ZrV2Ru3 (P4/mmm) / PET-MAD-S 1.6 (machine-learned potential) / VRH shear modulus G: 64.36 GPa / VRH-averaged elastic modulus E: 171.1 GPa / elastic constant C11: 316.3 GPa / elastic constant C12: 91.92 GPa / elastic constant C13: 96.72 GPa / elastic constant C33: 298.3 GPa
In3BNP3 (Cm) / DFT (PBEsol) / VRH shear modulus G: 45.65 GPa / VRH-averaged elastic modulus E: 117.9 GPa / highest Γ-point phonon frequency of the simulation cell: 871.6 cm-1 / isotropic Poisson ratio (VRH): 0.291 / longitudinal sound velocity vl (polycrystalline): 5.471 km/s / transverse sound velocity vt of the polycrystalline aggregate: 2.969 km/s
InCdSbTe (R3m) / DFT (PBEsol) / VRH shear modulus G: 17.56 GPa / VRH-averaged elastic modulus E: 46.22 GPa / elastic constant C11: 69.28 GPa / elastic constant C12: 29.87 GPa / elastic constant C13: 26.05 GPa / elastic constant C33: 74.16 GPa
Al2Cu2AgPt3 (Pmmm) / MACE-MPA-0 (machine-learned potential) / VRH shear modulus G: 63.43 GPa / VRH-averaged elastic modulus E: 169.6 GPa / isotropic Poisson ratio (VRH): 0.337 / longitudinal sound velocity vl (polycrystalline): 4.516 km/s / transverse sound velocity vt of the polycrystalline aggregate: 2.241 km/s / Debye temperature from elastic wave velocities: 308.0 K